First-principles data

compound & symmetry & theory & result \\
\hline
CoSb$_3$(PO$_4$)$_6$ & P1, #1 & r2SCAN+U & Co-site μ$_{spin}$ magnitude (incl. SOC) 3.14 μ_B; total spin moment M$_{spin}$ with spin–orbit coupling (SOC) 4.00 μB per formula unit \\
TaN(11-20) (P-62m)/body-centered cubic W(100) interface, coincidence cell 3 & - & r2SCAN+rVV10 & minimum interfacial distance 1.98 Å \\
Sc$_4$Ga$_2$Al$_5$ & P2/m, #10 & r²SCAN & imaginary part of the interband dielectric function at 0.5 eV 77; imaginary part of the interband dielectric function at 0.75 eV 37; imaginary part of the interband dielectric function at 1 eV 28; imaginary part of the interband dielectric function at 1.25 eV 22; imaginary part of the interband dielectric function at 1.5 eV 19; imaginary part of the interband dielectric function at 2 eV 20 \\
PdBi & P6$_3$/mmc, #194 & r²SCAN & net magnetic moment μ 0.00 Bohr magnetons per atom \\